First-principles data

1. LiB$_4$ (No. 71): r²SCAN width of the hyperbolic energy window 1.36 eV, CIELAB chroma 1, lightness in CIE L*a*b* colour space 79, red–green coordinate a* 1, b* color value (+ yellow, − blue) 0.0, lowest plasma energy E$_p$ over electric-field directions 5.01 eV
2. dihafnium selenide (No. 58): r²SCAN width of the hyperbolic energy window 0.00 eV, CIELAB chroma 2, lightness in CIE L*a*b* colour space 76, red–green coordinate a* -1, b* color value (+ yellow, − blue) 1, lowest plasma energy E$_p$ over electric-field directions 1.58 eV